DFT results

crystal	space group	method	zero-point energy (r2SCAN) [meV/atom]	r²SCAN-calculated S$_{vib}$ at 298 K [J/(mol K)]
Ag16BiGa8Al7Te32	I-4	r2SCAN+rVV10, harmonic	23.4	2816